DFT results

## orthorhombic MoO₃(100)/tetragonal CuBSe₂(101) heterojunction
r2SCAN+rVV10 with HSE06 band edges results
VBM of MoO₃ relative to CuBSe₂: -2.19 eV
CBM of MoO₃ relative to CuBSe₂: -1.33 eV

## rhombohedral InF₃(01-12)/trigonal CaZn₂P₂(10-11) heterojunction
r2SCAN+rVV10 with HSE06 band edges results
VBM of InF₃ relative to CaZn₂P₂: -5.58 eV
CBM of InF₃ relative to CaZn₂P₂: -0.643 eV

## Pmc21 AlInN2(110) [wurtzite (10-10)] on P4/nmm BiOI(001)
r2SCAN+rVV10 with HSE06 band edges results
VBM of AlInN₂ relative to BiOI: 1.22 eV
CBM of AlInN₂ relative to BiOI: 1.72 eV

## tetragonal BaHI(001)/tetragonal ZnGeP₂(100) heterojunction
r2SCAN+rVV10 with HSE06 band edges results
VBM of BaHI relative to ZnGeP₂: -0.502 eV
CBM of BaHI relative to ZnGeP₂: 1.12 eV

## hexagonal LaSeF(0001)/trigonal HfSe₂(0001) heterojunction
r2SCAN+rVV10 with HSE06 band edges results
VBM of LaSeF relative to HfSe₂: -0.883 eV
CBM of LaSeF relative to HfSe₂: 0.566 eV

## rhombohedral BaTiO₃(11-20)/cubic CoCr₂O₄(110) heterojunction
r2SCAN+rVV10 with HSE06 band edges results
VBM of BaTiO₃ relative to CoCr₂O₄: -1.35 eV
CBM of BaTiO₃ relative to CoCr₂O₄: -1.54 eV

## P4/nmm LaOF(100) on I-42d CdSiAs2(101)
r2SCAN+rVV10 with HSE06 band edges results
VBM of LaOF relative to CdSiAs₂: -2.39 eV
CBM of LaOF relative to CdSiAs₂: 2.55 eV

## cubic CdS(100)/cubic InAs(100) heterojunction, coincidence cell 4
r2SCAN+rVV10 with HSE06 band edges results
VBM of CdS relative to InAs: -1.00 eV